{"formula": "Bi3SbTe4Se2", "sg": "R-3m", "case": "start: HSE06", "xc": "G0W0 from HSE06 with spin-orbit coupling", "class margin from G₀W₀ quasiparticle energies [eV]": 0.03, "E_inv (G0W0, negative for inverted bands) [eV]": -0.03, "lasting inversion energy E_inv at the G_0W_0 level [eV]": -0.03}